formula; symmetry; method; result
orthorhombic Mn₂WB₄; Immm, orthorhombic; r²SCAN; "rms displacement at 298 K (W, a) 0.044 Å; rms displacement at 298 K (W, b) 0.046 Å; rms displacement at 298 K (W, c) 0.046 Å; rms displacement at 298 K (Mn, a) 0.055 Å; rms displacement at 298 K (Mn, b) 0.053 Å; rms displacement at 298 K (Mn, c) 0.049 Å"
monoclinic NaCa₂Al₂(PO₄)₂(OH)F₄·2H₂O; P2₁/m, monoclinic; r²SCAN; "rms displacement at 298 K (F, a) 0.103 Å; rms displacement at 298 K (F, b) 0.088 Å; rms displacement at 298 K (F, c) 0.095 Å"
tetragonal BeCu₂GeTe₄; I-4, tetragonal; r²SCAN+rVV10; "rms displacement at 298 K (Te, c) 0.096 Å; rms displacement at 298 K (Te, perpendicular to c) 0.096 Å"
monoclinic Bi₂OF₄; C2/c, monoclinic; r²SCAN+rVV10; "rms displacement at 298 K (F, a) 0.106 Å; rms displacement at 298 K (F, b) 0.130 Å; rms displacement at 298 K (F, c) 0.133 Å"
monoclinic CdPbSrO₂Br₂; Cm, monoclinic; r²SCAN; "rms displacement at 298 K (Br, a) 0.143 Å; rms displacement at 298 K (Br, b) 0.126 Å; rms displacement at 298 K (Br, c) 0.127 Å"
orthorhombic Ti₃CaO₇; Pnma, orthorhombic; r²SCAN; "rms displacement at 298 K (Ca, a) 0.091 Å; rms displacement at 298 K (Ca, b) 0.085 Å; rms displacement at 298 K (Ca, c) 0.099 Å; rms displacement at 298 K (Ti, a) 0.092 Å; rms displacement at 298 K (Ti, b) 0.065 Å; rms displacement at 298 K (Ti, c) 0.066 Å"
monoclinic TiAg₂SrF₈; P2/m, monoclinic; r²SCAN; "rms displacement at 298 K (Ag, a) 0.197 Å; rms displacement at 298 K (Ag, b) 0.125 Å; rms displacement at 298 K (Ag, c) 0.126 Å; rms displacement at 298 K (Sr, a) 0.154 Å; rms displacement at 298 K (Sr, b) 0.099 Å; rms displacement at 298 K (Sr, c) 0.140 Å"
orthorhombic Mg₃SeS₂; Immm, orthorhombic; r²SCAN; "rms displacement at 298 K (S, a) 0.082 Å; rms displacement at 298 K (S, b) 0.085 Å; rms displacement at 298 K (S, c) 0.082 Å"